Calculated properties

[optB88-vdW] orthorhombic WZrS4 [Cmm2]: unit cell volume = 246.9 Å³, number of atoms in the cell = 12
[r²SCAN] tetragonal Ca2HgNP [P4/mmm]: volume of the unit cell = 99.41 Å³, number of atoms in the cell = 5